* tetragonal Ti2NiPtGe2 (space group P-4m2): HSE06 volume 16.1 Å³/atom
* Rh2CoSn (space group I4/mmm), (101) surface, ending in half a plane of Co over Rh: r2SCAN tensile surface stress averaged over directions 0.3 N/m
* monoclinic Mn3Zn7 (space group C2/m): r2SCAN formation energy -0.08 eV/atom
* Zn2SnO4 (space group Cmmm): r2SCAN strongest infrared line 387 cm-1, strongest infrared line's intensity 1069 km/mol, total infrared intensity 4172 km/mol, highest polar longitudinal frequency 733 cm-1
* rhombohedral ordered Mg0.5Hg0.5O (space group R-3m), (11-20) face, MgHgO2-terminated, with MgHgO2 beneath, from the bulk band edges: r2SCAN surface ionization energy 5.80 eV
* tetragonal SrZn4Ga3 (space group P4/mmm): r2SCAN (remark: metallic, and in good metals electrons carry most of the heat) bulk over shear modulus 2.20, longitudinal sound speed 4.10 km/s, transverse sound speed 2.18 km/s, mean sound speed 2.44 km/s, Debye temperature 272 K, minimum lattice thermal conductivity 0.66 W/(m K)
* spinel ZnGa2O4 (space group Fd-3m), Ga vacancy: r²SCAN with HSE06 band edges unpaired electrons (charge -2) 1, unpaired electrons (charge -3) 0.00
* Cr8PaTiSn7As7O48 (space group C2): r²SCAN+U shear modulus 115 GPa, Young's modulus 293 GPa